r²SCAN with HSE06 band edges run on Hg2ZnS3 (Cmc21), F on S's site, site 4a at 0 0.36 0.85, in the growth that favours it most finished: formation energy at the VBM for charge state +1 = -0.23 eV, formation energy at the VBM for charge state 0 = 1.02 eV, formation energy at the VBM for charge state -1 = 2.39 eV
r²SCAN+rVV10 with HSE06 band edges run on Cu2ZrTe3 (C2/m, no. 12), Zr antisite on the Cu site, 4i site at (0.05, 0, 0.15), under the growth conditions most favorable for the defect (remark: further charges may be stable) finished: formation energy at the VBM for charge state +3 = 2.62 eV, formation energy at the VBM for charge state +2 = 2.24 eV, formation energy at the VBM for charge state +1 = 2.04 eV
r²SCAN with HSE06 band edges run on fergusonite YNbO4 (C2/c, no. 15), F substituting for O, at (0.16, 0.29, 0.66), Wyckoff 8f, defect E_form minimized over allowed chemical potentials (remark: further charges may be stable) finished: formation energy at the VBM for charge state +1 = -3.11 eV, formation energy at the VBM for charge state 0 = 0.96 eV, formation energy at the VBM for charge state -1 = 5.54 eV
r²SCAN with HSE06 band edges run on SrSnO3 (Cmcm, no. 63), Sb substituting for Sn, at the chemical potential limit most favorable to the defect (remark: further charges may be stable) finished: formation energy at the VBM for charge state +1 = -2.87 eV, formation energy at the VBM for charge state -1 = 5.23 eV